DFT results

DFT-r2SCAN gives tetragonal Fe$_{13}$Co$_{3}$ (P4/mmm) an enthalpy of formation of -0.10 eV per atom. r²SCAN+rVV10 predicts that tetragonal Zn$_{2}$AsAt (I-42d) has an E above hull of 0.0 meV per atom, a volumetric mass density of 6.19 g cm⁻³ and a formation energy with SOC of -0.256 eV per atom. GLLB-SC predicts that demicheleite-(Br) (BiSBr) (Pnma) ((010) biaxial strain, ε$_{∥}$ = +3.6%, ε$_{⊥}$ = 0) has a hole conductivity effective mass (directional harmonic mean) of 1.240 mₑ. r²SCAN+U predicts that orthorhombic NiP$_{2}$TeO$_{9}$ (Pnma) has an E above hull of 67 meV per atom, a volumetric mass density of 3.78 g cm⁻³ and a formation energy with SOC of -1.784 eV per atom. r²SCAN+rVV10 predicts that CeS2I2 (C2/m) has a DOS-weighted average of E − E$_{VBM}$ over occupied I 5p states of -1.56 eV. r²SCAN with HSE06 band edges gives a terbium-for-titanium substitution in TiO$_{2}$(B) (C2/m) (most favourable growth environment for this defect, position 4i, (x, y, z) = (0.1, 0, 0.21)) a defect formation energy ΔH$_{D}$,q (q = +2, E$_{F}$ = E$_{V}$) of 1.32 eV and a defect formation energy ΔH$_{D}$,q (q = -1, E$_{F}$ = E$_{V}$) of 4.17 eV. r²SCAN with HSE06 band edges gives a vacant yttrium site in YAG (Y$_{3}$Al$_{5}$O$_{12}$) (Ia-3d) (growth conditions giving the lowest defect formation energy) a formation energy with the Fermi level at midgap of 2.86 eV. r²SCAN+rVV10 gives ScCr2Te4 (C2/m) an elastic shear modulus of 29.9 GPa, a modulus of elasticity of 75.4 GPa, a Poisson's ratio of 0.26, a volumetric mass density of 5.96 g cm⁻³, a bulk modulus of elasticity of 52.7 GPa and an A$_{U}$ of 0.14.